Simulation summary

Q: What does PET-MAD-S 1.6 (machine-learned potential) give for ZrTiIr (Imma)?
A: The unit cell volume (12 atoms) is 214.1 Å³.

Q: What does r2SCAN give for NiTaO4 (P2/c)?
A: The unit cell volume (12 atoms) is 123.5 Å³.

Q: What does r2SCAN give for EuScSi₂O₇ (C2)?
A: The unit cell volume is 272.4 Å³ and the number of atoms in the cell is 22.

Q: What does mBEEF give for PbHg2SSe2 (Cmc21)?
A: The unit cell volume is 755.5 Å³ and the number of atoms in the cell is 24.

Task: estimate the SevenNet-0 (machine-learned potential) result for WSiC₂ (Cm).
Answer: unit cell volume 275.6 Å³ and number of formula units Z 6

Q: What does r²SCAN+rVV10 give for K₃GeTe₃ (C2/c)?
A: The unit cell volume is 2060 Å³ and the number of formula units Z is 8.

Q: What does r²SCAN+rVV10 give for YBiOS₂ (P4/nmm)?
A: The unit cell volume is 212.3 Å³ and the number of atoms in the cell is 10.

Q: What does HSEsol give for NaZnAs (P4/nmm)?
A: The unit cell volume (6 atoms) is 119.5 Å³.